When Li4 S4 U1 (C2/m, monoclinic) is calculated with r²SCAN shifted to the HSE06 gap, the refractive index at 589 nm (at 20° from a) is 2.06, the refractive index at 589 nm (at 55° from c) is 2.12 and the refractive index at 589 nm (along b) is 2.34.

When Ba1 Te4 Tm2 (Pnma, orthorhombic) is calculated with r²SCAN+rVV10 shifted to the HSE06 gap, the refractive index at 589 nm (along a) is 3.07, the refractive index at 589 nm (along b) is 3.21 and the refractive index at 589 nm (along c) is 3.14.

When Gd2 O7 V2 (P-1, triclinic) is calculated with r²SCAN+U shifted to the HSE06 gap, the refractive index at 589 nm (at 49° from b) is 2.09, the refractive index at 589 nm (at 29° from c) is 2.11 and the refractive index at 589 nm (at 49° from a) is 2.22.

When B2 Ba1 O6 Ru1 (R-3c, rhombohedral) is calculated with r²SCAN shifted to the HSE06 gap, the refractive index at 589 nm (across c) is 4.98 and the refractive index at 589 nm (along c) is 1.94.

When YPaGe2O8 (I-4m2) is calculated with r²SCAN shifted to the HSE06 gap+SOC, the refractive index at 589 nm (across c) is 1.93 and the refractive index at 589 nm (along c) is 2.01.

We ran r²SCAN+rVV10 shifted to the HSE06 gap on As1 Nb1 O4 (P-1, triclinic) and found that its refractive index at 589 nm (nearly perpendicular to the ab plane) is 2.11, its refractive index at 589 nm (at 48° from a) is 2.19 and its refractive index at 589 nm (at 35° from b) is 2.41.

We ran r²SCAN+rVV10 shifted to the HSE06 gap on 4H-PbI2 (P63mc) and found that its refractive index at 589 nm (across c) is 2.67 and its refractive index at 589 nm (along c) is 2.61. Experimentally, PbI2 (P-3m1) has a refractive index of 2.8 (at 589 nm, in the basal plane) and a refractive index of 2.13 (at 589 nm, along c).

When Cr4 F11 O1 (P1, triclinic) is calculated with r²SCAN+U shifted to the HSE06 gap, the refractive index at 589 nm (at 49° from a) is 1.67, the refractive index at 589 nm (at 33° from c) is 1.67 and the refractive index at 589 nm (at 42° from b) is 2.10.

When Cr1 N3 Sr2 (P-1, triclinic) is calculated with r²SCAN shifted to the HSE06 gap, the refractive index at 589 nm (at 4° from a) is 2.55, the refractive index at 589 nm (nearly perpendicular to the ac plane) is 2.77 and the refractive index at 589 nm (at 20° from c) is 3.33.

When KDA (KH2AsO4) (I-42d, tetragonal) is calculated with r²SCAN shifted to the HSE06 gap, the refractive index at 589 nm (across c) is 1.61 and the refractive index at 589 nm (along c) is 1.56. In experiments on it, the refractive index is 1.57 (tetragonal, single crystal, in the basal plane) and the refractive index is 1.518 (at 589.3 nm, along c).

We ran r²SCAN shifted to the HSE06 gap on Cr1 Mg1 Mn1 S4 (C2/c, monoclinic) and found that its refractive index at 589 nm (nearly perpendicular to the bc plane) is 2.50, its refractive index at 589 nm (at 7° from c) is 2.76 and its refractive index at 589 nm (along b) is 3.06.

When Cl4 I2 Pd1 Tl2 (C2/m, monoclinic) is calculated with r²SCAN+rVV10 shifted to the HSE06 gap, the refractive index at 589 nm (at 54° from a) is 1.74, the refractive index at 589 nm (at 14° from c) is 2.62 and the refractive index at 589 nm (along b) is 2.62.

When ZnAlON (Pmc21) is calculated with r²SCAN shifted to the HSE06 gap, the refractive index at 589 nm (along a) is 2.02, the refractive index at 589 nm (along b) is 2.03 and the refractive index at 589 nm (along c) is 2.03.

We ran r²SCAN+U shifted to the HSE06 gap on Mn2 O5 P1 (Pnnm, orthorhombic) and found that its refractive index at 589 nm (along a) is 2.26, its refractive index at 589 nm (along b) is 1.82 and its refractive index at 589 nm (along c) is 2.34.

We ran r²SCAN+U shifted to the HSE06 gap on Ni1 O8 Pb1 S2 (C2/m, monoclinic) and found that its refractive index at 589 nm (along a) is 1.76, its refractive index at 589 nm (along b) is 1.77 and its refractive index at 589 nm (perpendicular to the ab plane) is 1.80.

When C14H14N4O6 (P-1, triclinic) is calculated with r²SCAN+rVV10 shifted to the HSE06 gap, the refractive index at 589 nm (at 23° from a) is 1.53, the refractive index at 589 nm (at 36° from b) is 1.95 and the refractive index at 589 nm (at 25° from c) is 1.98.